{"formula": "YIn₄N₅", "sg": "Pnma", "xc": "r²SCAN", "unit cell volume (40 atoms) [Å³]": 626.0}